First-principles data

* MgZrZn4 [P6/mmm]: r²SCAN plasma frequency 5.26 eV, rms Fermi velocity 7.62 ×10⁵ m/s, resistivity times mean free path 14.0 ×10⁻¹⁶ Ω m², lowest plasma frequency 4.99 eV, highest plasma frequency 5.78 eV, resistivity times mean free path along best axis 12.0 ×10⁻¹⁶ Ω m²
* La5NiGe2 [Pbam]: r²SCAN plasma frequency 1.75 eV, rms Fermi velocity 2.62 ×10⁵ m/s, resistivity times mean free path 44.3 ×10⁻¹⁶ Ω m², lowest plasma frequency 1.07 eV, highest plasma frequency 2.62 eV, resistivity times mean free path along best axis 21.2 ×10⁻¹⁶ Ω m²
* Ti2RhSi2 [P4/mbm]: r²SCAN plasma frequency 2.00 eV, rms Fermi velocity 2.09 ×10⁵ m/s, resistivity times mean free path 28.7 ×10⁻¹⁶ Ω m², lowest plasma frequency 1.30 eV, highest plasma frequency 2.95 eV, resistivity times mean free path along best axis 14.2 ×10⁻¹⁶ Ω m²
* Ta2Nb3C4 [C2/m]: r²SCAN plasma frequency 3.87 eV, rms Fermi velocity 5.10 ×10⁵ m/s, resistivity times mean free path 17.5 ×10⁻¹⁶ Ω m², lowest plasma frequency 3.35 eV, highest plasma frequency 4.39 eV, resistivity times mean free path along best axis 14.1 ×10⁻¹⁶ Ω m²
* PtAuZn2 [Pmmm]: r²SCAN plasma frequency 7.59 eV, rms Fermi velocity 11.2 ×10⁵ m/s, resistivity times mean free path 10.5 ×10⁻¹⁶ Ω m², lowest plasma frequency 6.41 eV, highest plasma frequency 9.10 eV, resistivity times mean free path along best axis 7.62 ×10⁻¹⁶ Ω m²
* La6AgGa [I4/mmm]: r²SCAN plasma frequency 2.74 eV, rms Fermi velocity 3.40 ×10⁵ m/s, resistivity times mean free path 24.2 ×10⁻¹⁶ Ω m², lowest plasma frequency 1.20 eV, highest plasma frequency 3.25 eV, resistivity times mean free path along best axis 17.6 ×10⁻¹⁶ Ω m²
* Mg4Pt2AlGe [P-6m2]: r²SCAN plasma frequency 4.75 eV, rms Fermi velocity 9.96 ×10⁵ m/s, resistivity times mean free path 22.3 ×10⁻¹⁶ Ω m², lowest plasma frequency 1.22 eV, highest plasma frequency 5.75 eV, resistivity times mean free path along best axis 15.4 ×10⁻¹⁶ Ω m²
* BaRu2Ga9 [P6/mmm]: r²SCAN plasma frequency 3.68 eV, rms Fermi velocity 5.39 ×10⁵ m/s, resistivity times mean free path 21.9 ×10⁻¹⁶ Ω m², lowest plasma frequency 3.38 eV, highest plasma frequency 4.21 eV, resistivity times mean free path along best axis 15.9 ×10⁻¹⁶ Ω m²
* TiAgIn [Cmcm]: r²SCAN plasma frequency 2.89 eV, rms Fermi velocity 3.79 ×10⁵ m/s, resistivity times mean free path 24.2 ×10⁻¹⁶ Ω m², lowest plasma frequency 2.18 eV, highest plasma frequency 3.49 eV, resistivity times mean free path along best axis 17.1 ×10⁻¹⁶ Ω m²
* Ba2GaSb2 [C2/m]: r²SCAN+rVV10 plasma frequency 2.04 eV, rms Fermi velocity 2.98 ×10⁵ m/s, resistivity times mean free path 38.1 ×10⁻¹⁶ Ω m², lowest plasma frequency 0.96 eV, highest plasma frequency 2.78 eV, resistivity times mean free path along best axis 22.1 ×10⁻¹⁶ Ω m²
* Ta5Al [Cmmm]: r²SCAN plasma frequency 4.30 eV, rms Fermi velocity 3.67 ×10⁵ m/s, resistivity times mean free path 10.6 ×10⁻¹⁶ Ω m², lowest plasma frequency 3.39 eV, highest plasma frequency 5.28 eV, resistivity times mean free path along best axis 6.97 ×10⁻¹⁶ Ω m²
* Y8InSe4 [I4/m]: r²SCAN+rVV10 plasma frequency 1.90 eV, rms Fermi velocity 2.75 ×10⁵ m/s, resistivity times mean free path 40.3 ×10⁻¹⁶ Ω m², lowest plasma frequency 1.79 eV, highest plasma frequency 2.09 eV, resistivity times mean free path along best axis 38.5 ×10⁻¹⁶ Ω m²
* Y5Si3C [P63/mcm]: r²SCAN plasma frequency 1.95 eV, rms Fermi velocity 2.13 ×10⁵ m/s, resistivity times mean free path 30.4 ×10⁻¹⁶ Ω m², lowest plasma frequency 1.16 eV, highest plasma frequency 2.94 eV, resistivity times mean free path along best axis 14.7 ×10⁻¹⁶ Ω m²
* TbAgSn [P63mc]: r²SCAN plasma frequency 1.85 eV, rms Fermi velocity 5.10 ×10⁵ m/s, resistivity times mean free path 81.5 ×10⁻¹⁶ Ω m², lowest plasma frequency 1.27 eV, highest plasma frequency 2.08 eV, resistivity times mean free path along best axis 67.2 ×10⁻¹⁶ Ω m²
* V3Zn3N [Fd-3m]: r²SCAN plasma frequency 1.87 eV, rms Fermi velocity 1.47 ×10⁵ m/s, resistivity times mean free path 22.5 ×10⁻¹⁶ Ω m²
* BaAgSi [P213]: r²SCAN plasma frequency 1.50 eV, rms Fermi velocity 2.57 ×10⁵ m/s, resistivity times mean free path 60.4 ×10⁻¹⁶ Ω m²
* BaMgGe [P4/nmm]: r²SCAN plasma frequency 1.17 eV, rms Fermi velocity 4.48 ×10⁵ m/s, resistivity times mean free path 168 ×10⁻¹⁶ Ω m², lowest plasma frequency 0.75 eV, highest plasma frequency 1.34 eV, resistivity times mean free path along best axis 137 ×10⁻¹⁶ Ω m²
* MgAu2Zn5 [Immm]: r²SCAN plasma frequency 7.26 eV, rms Fermi velocity 11.2 ×10⁵ m/s, resistivity times mean free path 11.0 ×10⁻¹⁶ Ω m², lowest plasma frequency 7.06 eV, highest plasma frequency 7.55 eV, resistivity times mean free path along best axis 10.2 ×10⁻¹⁶ Ω m²
* La2Co3ZnGe4 [P-4m2]: r²SCAN plasma frequency 2.69 eV, rms Fermi velocity 2.83 ×10⁵ m/s, resistivity times mean free path 20.9 ×10⁻¹⁶ Ω m², lowest plasma frequency 1.76 eV, highest plasma frequency 3.05 eV, resistivity times mean free path along best axis 16.9 ×10⁻¹⁶ Ω m²
* Nb2Zn2Al [Cmmm]: r²SCAN plasma frequency 3.64 eV, rms Fermi velocity 4.15 ×10⁵ m/s, resistivity times mean free path 16.5 ×10⁻¹⁶ Ω m², lowest plasma frequency 3.48 eV, highest plasma frequency 3.92 eV, resistivity times mean free path along best axis 15.9 ×10⁻¹⁶ Ω m²
* Ag4Au3In [Immm]: r²SCAN plasma frequency 6.99 eV, rms Fermi velocity 11.7 ×10⁵ m/s, resistivity times mean free path 12.2 ×10⁻¹⁶ Ω m², lowest plasma frequency 6.14 eV, highest plasma frequency 7.40 eV, resistivity times mean free path along best axis 10.9 ×10⁻¹⁶ Ω m²
* Ba6Zn5Ga [Cmmm]: r²SCAN plasma frequency 3.60 eV, rms Fermi velocity 5.10 ×10⁵ m/s, resistivity times mean free path 20.2 ×10⁻¹⁶ Ω m², lowest plasma frequency 3.21 eV, highest plasma frequency 3.88 eV, resistivity times mean free path along best axis 17.5 ×10⁻¹⁶ Ω m²
* Sc5PSe5 [C2/m]: r²SCAN plasma frequency 3.36 eV, rms Fermi velocity 5.20 ×10⁵ m/s, resistivity times mean free path 23.7 ×10⁻¹⁶ Ω m², lowest plasma frequency 2.80 eV, highest plasma frequency 3.69 eV, resistivity times mean free path along best axis 20.6 ×10⁻¹⁶ Ω m²
* CaMgAgSn2 [I-4m2]: r²SCAN plasma frequency 4.36 eV, rms Fermi velocity 9.51 ×10⁵ m/s, resistivity times mean free path 25.4 ×10⁻¹⁶ Ω m², lowest plasma frequency 3.61 eV, highest plasma frequency 4.69 eV, resistivity times mean free path along best axis 22.6 ×10⁻¹⁶ Ω m²